Calculated properties

LaYCoIn [Cmc2<sub>1</sub>] was studied in DFT-r2SCAN, where its conventional cell volume equals 404.0 Å³, its number of atoms in the cell equals 16 and its volume per atom equals 25.25 Å³.
Within r²SCAN+D3(BJ), lutetium(III) telluride [R-3m] is found to have a cell volume (hexagonal axes) of 523.9 Å³ and a number of atoms in the cell of 15.
Within DFT-r2SCAN, chalcopyrite AuInSe<sub>2</sub> is found to have a volume of the conventional unit cell of 442.4 Å³, a number of formula units Z of 4 and a volume per atom of 27.65 Å³.
Within DFT-PBEsol, MgPt<sub>2</sub>Al [I4/mmm] is found to have a conventional cell volume (8 atoms) of 117.2 Å³ and a volume per atom of 14.65 Å³.
Within DFT-HSE06, InScO<sub>2</sub> [C2/m] is found to have a unit cell volume of 121.8 Å³ and a number of atoms in the cell of 8.
rock-salt lead(II) selenide was studied in RPBE, where its unit cell volume equals 248.3 Å³, its number of formula units Z equals 4 and its volume per atom equals 31.04 Å³.
ordered Ga<sub>0.5</sub>Al<sub>0.5</sub>Sb [P-4m2] was studied in DFT-PBE, where its unit-cell volume (4 atoms) equals 120.4 Å³.
Sr3Hf2O7 [Ccce] was studied in PBE0, where its volume of the unit cell equals 698.4 Å³ and its number of atoms in the cell equals 48.
Within PET-MAD-S 1.6 (machine-learned potential), cesium hexafluorostannate [P-3m1] is found to have a unit cell volume of 172.0 Å³, a number of atoms in the cell of 9 and a volume per atom of 19.11 Å³.
Ca<sub>2</sub>PtAu [Amm2] was studied in DFT-r2SCAN, where its unit cell volume equals 191.0 Å³ and its number of formula units Z equals 2.
ordered Mg<sub>0.25</sub>Zn<sub>0.75</sub>Se<sub>0.375</sub>S<sub>0.125</sub>Te<sub>0.5</sub> [Fmm2] was studied in optPBE-vdW, where its volume of the conventional unit cell (64 atoms) equals 1743 Å³.
Zr<sub>2</sub>AuAl<sub>3</sub> [R-3m] was studied in WC, where its cell volume V (hexagonal axes) equals 314.4 Å³, its number of atoms in the cell equals 18 and its volume per atom equals 17.46 Å³.
Ba<sub>2</sub>CuO<sub>3</sub> [Immm] was studied in DFT-PBEsol, where its cell volume V (Z = 2) equals 198.7 Å³ and its volume per atom equals 16.56 Å³.
Sr<sub>2</sub>AuCd<sub>3</sub> [Imm2] was studied in DFT-r2SCAN, where its cell volume equals 342.3 Å³ and its number of formula units Z equals 2.
Ti<sub>4</sub>CN<sub>3</sub> [P2/c] was studied in DFT-r2SCAN, where its volume of the unit cell (Z = 2) equals 154.2 Å³ and its volume per atom equals 9.639 Å³.
La<sub>3</sub>Ag<sub>2</sub>NiGa<sub>3</sub> [P-62m] was studied in SevenNet-l3i5 (machine-learned potential), where its cell volume V equals 209.4 Å³, its number of formula units Z equals 1 and its volume per atom equals 23.27 Å³.
AgCr<sub>2</sub>S<sub>4</sub> [R3m] was studied in DFT-r2SCAN, where its unit cell volume (hexagonal axes, Z = 3) equals 380.9 Å³ and its volume per atom equals 18.14 Å³.
Cs<sub>2</sub>Li<sub>2</sub>CoO<sub>4</sub> [P-1] was studied in r²SCAN+U, where its unit cell volume equals 297.9 Å³ and its number of formula units Z equals 2.
Within MACE-MPA-0 (machine-learned potential), CdMnGeO<sub>4</sub> [Imma] is found to have a unit-cell volume (28 atoms) of 354.4 Å³.
TlPbCuO2 [P-1] was studied in r²SCAN+rVV10, where its unit cell volume (10 atoms) equals 193.1 Å³.
Within DFT-r2SCAN, Tm5Pd2Cd [I4/mcm] is found to have a unit-cell volume of 782.4 Å³ and a number of atoms in the cell of 32.
Within rVV10, PbBrI [C2/m] is found to have a unit-cell volume of 470.3 Å³ and a number of atoms in the cell of 12.
GaTi<sub>4</sub>N<sub>3</sub> [P6<sub>3</sub>/mmc] was studied in DFT-r2SCAN, where its unit-cell volume (Z = 2) equals 178.6 Å³ and its volume per atom equals 11.16 Å³.
Within r²SCANh, Sr<sub>8</sub>Bi<sub>11</sub>PO<sub>38</sub> [P2] is found to have a cell volume of 879.3 Å³ and a number of atoms in the cell of 58.